First-principles data

Q: What does PBEsol give for CdZnS2 (P-4m2)?
A: The unit cell volume is 87.50 Å³ and the number of atoms in the cell is 4.

Q: What does PBEsol give for rhodium aluminide (No. 194)?
A: The unit cell volume is 55.12 Å³ and the number of formula units Z is 2.

Task: estimate the PBEsol result for AgNa₅Te₃ (No. 44).
Answer: unit cell volume 534.4 Å³, number of formula units Z 2 and volume per atom 29.69 Å³

Task: estimate the r2SCAN result for InZr₃Hf₂ (No. 26).
Answer: unit cell volume 272.8 Å³ and number of atoms in the cell 12

Task: estimate the PBEsol result for Ti₃O (No. 149).
Answer: unit cell volume 317.1 Å³ and number of atoms in the cell 24

Task: estimate the CHGNet 0.3.0 (machine-learned potential) result for TiGeSi (No. 22).
Answer: unit cell volume 364.8 Å³ and number of formula units Z 8

Task: estimate the r2SCAN result for GaPt₂Hg₂ (No. 71).
Answer: unit cell volume 189.4 Å³, number of formula units Z 2 and volume per atom 18.94 Å³

Task: estimate the PET-OMat-S (machine-learned potential) result for AuSrP (No. 63).
Answer: unit cell volume 283.5 Å³ and number of formula units Z 4

Task: estimate the r2SCAN+rVV10 result for AlYSe₂S (No. 62).
Answer: unit cell volume 420.4 Å³ and number of formula units Z 4

Task: estimate the r2SCAN result for HgSnSe₂ (No. 166).
Answer: unit cell volume (hexagonal axes, Z = 3) 302.4 Å³

Q: What does LDA give for CuBe₅ (No. 216)?
A: The unit cell volume (24 atoms) is 195.4 Å³.

Q: What does r2SCAN give for LiP (P212121)?
A: The unit cell volume (16 atoms) is 256.2 Å³.

Task: estimate the EAM (force field) result for Cu₂Ag₂Co₃ (No. 107).
Answer: unit cell volume 186.8 Å³, number of formula units Z 2 and volume per atom 13.35 Å³

Task: estimate the PBEsol result for Mn2Co3Zn (P-3m1).
Answer: unit cell volume (12 atoms) 131.7 Å³ and volume per atom 10.98 Å³

Q: What does r2SCAN+rVV10 give for orthorhombic antimony triselenide (No. 62)?
A: The unit cell volume is 556.0 Å³ and the number of atoms in the cell is 20.

Task: estimate the AM05 result for Zn₄Sc₃Si₂ (No. 189).
Answer: unit cell volume 144.7 Å³, number of formula units Z 1 and volume per atom 16.07 Å³